Formula & Symmetry & System & Theory & Remark & Result \\
\hline
oldhamite (calcium sulfide) & - & Li substituting for Ca, at the chemical potential limit most favorable to the defect & r2SCAN with HSE06 band edges & further charges may be stable & charge-state +1 formation energy (EF at the VB maximum) 1.53 eV; charge-state 0 formation energy (EF at the VB maximum) 1.42 eV; charge-state -1 formation energy (EF at the VB maximum) 1.88 eV \\
Pmc21 AlInN2(100) [wurtzite (11-20)] on P63/mmc WSe2(0001) & - & - & r2SCAN+rVV10 with HSE06 band edges & - & valence band discontinuity ΔEv (positive if higher in AlInN2) -0.43 eV; conduction band discontinuity ΔEc (positive if higher in AlInN2) 0.67 eV \\
Ag3Sc3TiS8 & R-3m & - & r2SCAN+SOC & The undoped crystal's own electrons and holes change the coefficient by 10 μV/K or more up to 10¹⁹ per cm³ at 900 K, and the second set's often at heavier doping and lower temperature too. Those values hang on the gap, and on giving electrons and holes the same relaxation time. r2SCAN usually makes a gap too narrow. HSE06 gives these bands a gap of 1.61 eV & intrinsic Seebeck coefficient at 600 K with DOS scattering 732 μV/K; intrinsic Seebeck coefficient at 900 K with DOS scattering 517 μV/K \\
trigonal Mo3SeCl7 & P3m1 & - & hybrid DFT (HSE06) & - & computed direct gap Eg^dir 2.40 eV \\